Simulation summary

Q: What does HSE12s give for Ag6Cu2Zn in Fmmm?
A: The cell volume (Z = 4) is 585.9 Å³ and the volume per atom is 16.28 Å³.

Task: estimate the DFT (r2SCAN) result for La₂ScFeO₆ in No. 187.
Answer: cell volume V (10 atoms) 181.1 Å³

Task: estimate the DFT (r2SCAN) result for Mn2Ni4Zn2C in I4/mmm.
Answer: volume of the conventional unit cell (Z = 2) 203.8 Å³

Task: estimate the hybrid DFT (HSE06) result for AgZnAlS₃ in No. 8.
Answer: volume of the unit cell 251.2 Å³ and number of atoms in the cell 12

Q: What does r2SCAN+rVV10 give for Zn₂Sn₂SbP₃ in No. 5?
A: The unit cell volume is 388.8 Å³ and the number of formula units Z is 2.

Q: What does DFT-PBEsol give for Ba₃In₂Bi₂Sb₂ in No. 8?
A: The conventional cell volume (Z = 2) is 652.1 Å³.

Task: estimate the PET-OMAD-S (machine-learned potential) result for Li₃TaSe₄ in No. 121.
Answer: unit-cell volume (16 atoms) 393.4 Å³

Task: estimate the DFT (r2SCAN) result for ordered In₀.₇₅Al₀.₂₅Bi in No. 160.
Answer: unit-cell volume (hexagonal axes, 24 atoms) 886.6 Å³ and volume per atom 36.94 Å³

Task: estimate the SCAN+rVV10 result for TiVN in P4/mmm.
Answer: volume of the conventional unit cell 34.04 Å³, number of formula units Z 1 and volume per atom 11.35 Å³

Q: What does hybrid DFT (HSE06) give for Ag₄SnSiS₂Te₄ in No. 8?
A: The cell volume is 688.7 Å³ and the number of formula units Z is 2.

Task: estimate the DFT-PBEsol result for Ti₄CN₃ in No. 38.
Answer: unit-cell volume 156.3 Å³ and number of formula units Z 2

Task: estimate the PET-OMAD-S+D3(BJ) (machine-learned potential) result for Cs2Te in Fm-3m.
Answer: unit cell volume 633.6 Å³, number of atoms in the cell 12 and volume per atom 52.80 Å³

Q: What does DFT (r2SCAN) give for MgPb₂SnS₄ in No. 12?
A: The unit cell volume (16 atoms) is 383.1 Å³.

Task: estimate the DFT (r2SCAN) result for Al₃As₂N in No. 36.
Answer: conventional cell volume (24 atoms) 422.0 Å³ and volume per atom 17.58 Å³

Task: estimate the DFT (r2SCAN) result for Ru₃Al₂B₂ in No. 65.
Answer: volume of the unit cell (Z = 2) 155.7 Å³ and volume per atom 11.12 Å³

Task: estimate the DFT (r2SCAN) result for Sr₂Rh₃Cu in No. 166.
Answer: unit cell volume (hexagonal axes) 338.0 Å³, number of formula units Z 3 and volume per atom 18.78 Å³

Q: What does DFT (r2SCAN) give for YAgSe₂ in No. 12?
A: The conventional cell volume (16 atoms) is 419.5 Å³.

Q: What does DFT-PBEsol give for In₂NSb in No. 160?
A: The unit cell volume (hexagonal axes, 12 atoms) is 282.2 Å³.

Task: estimate the DFT-PBEsol result for Ta₂V₂CN in No. 6.
Answer: unit cell volume 71.90 Å³ and number of atoms in the cell 6

Task: estimate the r2SCAN+rVV10 result for TiNbB₂ in No. 38.
Answer: cell volume V (Z = 2) 87.52 Å³

Task: estimate the DFT-PBEsol result for WMoGe₂Si₂ in No. 38.
Answer: unit cell volume 169.0 Å³ and number of formula units Z 2

Q: What does SevenNet-0 (machine-learned potential) give for Ga₃B₅N₇P in No. 156?
A: The unit cell volume (Z = 1) is 138.5 Å³.

Q: What does PET-OMat-S (machine-learned potential) give for ordered LiHf₁.₅Zr₀.₅N₃ in No. 8?
A: The cell volume is 280.8 Å³ and the number of atoms in the cell is 24.

Task: estimate the r2SCAN+rVV10+SOC result for InGaSc2N4 in R3m.
Answer: cell volume (hexagonal axes) 332.6 Å³ and number of formula units Z 3

Q: What does M06-SX give for La3InS in Pm-3m?
A: The unit cell volume is 168.9 Å³, the number of atoms in the cell is 5 and the volume per atom is 33.78 Å³.

Task: estimate the DFT (r2SCAN) result for ordered Mg₀.₅Cd₀.₅O in No. 166.
Answer: volume of the conventional unit cell (hexagonal axes) 134.5 Å³ and number of atoms in the cell 12

Task: estimate the Hartree-Fock result for InAl₂GaAsBi₃ in No. 6.
Answer: volume of the unit cell (8 atoms) 252.7 Å³

Task: estimate the r2SCAN+U result for V₃O₅F in No. 38.
Answer: unit cell volume (36 atoms) 368.6 Å³

Task: estimate the MACE-MPA-0 (machine-learned potential) result for Hf₂PtGa in No. 47.
Answer: unit cell volume (Z = 1) 72.81 Å³ and volume per atom 18.20 Å³

Q: What does r2SCAN+U give for BaTi₅O₁₁ in No. 14?
A: The unit cell volume is 810.6 Å³, the number of formula units Z is 4 and the volume per atom is 11.92 Å³.

Task: estimate the DFT-PBEsol result for ZrTa3C4 in Pm-3m.
Answer: cell volume 90.38 Å³, number of formula units Z 1 and volume per atom 11.30 Å³

Task: estimate the DFT (r2SCAN) result for Ti₃S in No. 63.
Answer: unit cell volume 240.0 Å³ and number of atoms in the cell 16